First-principles data

HfCa3Sr3O8 (space group C2/m) | r²SCAN | cell volume V: 480.1 Å³ | number of atoms in the cell: 30
Mg4V3O7 (space group R-3) | r²SCAN+U | cell volume V (hexagonal axes): 808.1 Å³ | number of atoms in the cell: 84 | volume per atom: 9.620 Å³
VPbOF5 (space group Pbcm) | r²SCAN | cell volume V (Z = 4): 445.4 Å³
Co2CaAs2 (space group I4/mmm) | GGA-PBEsol | cell volume V (Z = 2): 158.5 Å³ | volume per atom: 15.85 Å³
Rh6Y5La (space group Immm) | r²SCAN | cell volume V (Z = 2): 490.6 Å³ | volume per atom: 20.44 Å³
Ga5ZnHf2 (space group Cmmm) | MS1 | cell volume V: 264.9 Å³ | number of formula units Z: 2 | volume per atom: 16.56 Å³
ramsdellite manganese dioxide (space group Pnma) | GGA-PBEsol (remark: not the ground state) | cell volume V (Z = 4): 118.1 Å³
Mn3CoFe6Ni6 (space group I4mm) | GGA-PBEsol | cell volume V: 350.0 Å³ | number of atoms in the cell: 32
CoFe5ZrHfSc (space group P-3m1) | r²SCAN | cell volume V (18 atoms): 261.7 Å³ | volume per atom: 14.54 Å³
TiGe (space group P63/mmc) | DFT-LDA | cell volume V (Z = 2): 80.72 Å³
CuV3 (space group Pm-3n) | r²SCAN | cell volume V (8 atoms): 103.0 Å³
SiSSe (space group I-4m2) | HSE06+D3 | cell volume V: 571.6 Å³ | number of atoms in the cell: 24 | volume per atom: 23.82 Å³
Ga2Mg6La (space group P4/mmm) | r²SCAN | cell volume V (Z = 1): 204.9 Å³
U4SbPN4 (space group Cmmm) | rVV10 | cell volume V (20 atoms): 361.9 Å³ | volume per atom: 18.10 Å³
NbOCl3 (space group Cc) | r²SCAN+rVV10 | cell volume V: 462.0 Å³ | number of formula units Z: 4
Ca2OClF (space group C2/m) | r²SCAN | cell volume V (Z = 4): 371.6 Å³
NiPdPt2Si4 (space group Pm) | MACE-MPA-0 (machine-learned potential) | cell volume V: 114.9 Å³ | number of atoms in the cell: 8 | volume per atom: 14.36 Å³
LaIn3 (space group Pm-3m) | GGA-PBE | cell volume V (Z = 1): 111.3 Å³ | volume per atom: 27.81 Å³
SnAl2GaLa2 (space group Amm2) | HISS | cell volume V: 306.1 Å³ | number of atoms in the cell: 12
Ta2AlLaS8 (space group C2) | GGA-PBE | cell volume V: 560.5 Å³ | number of formula units Z: 2
CuAu-ordered AlInAs2 (space group P-4m2) | PET-OMAD-S (machine-learned potential) | cell volume V: 101.6 Å³ | number of atoms in the cell: 4
Sn3PO4F3 (space group R3) | MACE-MPA-0 (machine-learned potential) | cell volume V (hexagonal axes): 616.1 Å³ | number of atoms in the cell: 33 | volume per atom: 18.67 Å³
corundum-type Ta2Mg4O9 (space group P-3c1) | r²SCAN | cell volume V: 323.1 Å³ | number of atoms in the cell: 30
Sm2V2O3S2 (space group I4/mmm) | r²SCAN | cell volume V (18 atoms): 274.1 Å³
Ca3Ba3As4P2 (space group R32) | GGA-PBEsol | cell volume V (hexagonal axes): 1065 Å³ | number of formula units Z: 3
MoVSe3Te (space group Imm2) | rev-vdW-DF2 | cell volume V: 516.3 Å³ | number of atoms in the cell: 24 | volume per atom: 21.51 Å³
KMnVO4 (space group P-3) | r²SCAN+U | cell volume V: 227.1 Å³ | number of formula units Z: 2
Ca2Pd2Si (space group C2/c) | r²SCAN+rVV10 | cell volume V: 410.8 Å³ | number of formula units Z: 4
Ni2Cu3Li3O8 (space group R-3m) | r²SCAN+U | cell volume V (hexagonal axes): 420.5 Å³ | number of atoms in the cell: 48
HfCu2Te3 (space group C2/m) | MACE-MPA-0 (machine-learned potential) | cell volume V: 612.8 Å³ | number of formula units Z: 4 | volume per atom: 25.54 Å³
GaMgBa3 (space group Cmcm) | r²SCAN+rVV10 | cell volume V: 830.6 Å³ | number of atoms in the cell: 20 | volume per atom: 41.53 Å³
double perovskite Ba2CdWO6 (space group Fm-3m) | MACE-MPA-0 (machine-learned potential) | cell volume V (Z = 4): 615.8 Å³ | volume per atom: 15.40 Å³